| formula | space group | method | remark | top zone-centre optical mode [1/cm] |
|---|---|---|---|---|
| PdNi2Sn4 | R-3m | PBEsol | without LO-TO splitting | 218 |